First-principles data

CuMg2AlSe4 (I-4), carriers: holes
functional: PBEsol, with HSE06's band energies
μp along the axis of maximum hole mobility, from full matrix elements: 30 cm²/(V s)
μh ⊥ c (tetragonal, trigonal or hexagonal): 30 cm²/(V s)
μp ∥ c (uniaxial crystal): 27 cm²/(V s)
hole weighted mobility μw: 49 cm²/(V s)
momentum relaxation time τm for holes: 23 fs
magnitude of the Seebeck coefficient at a hole concentration of 10¹⁸ cm⁻³ in that model: 530 μV/K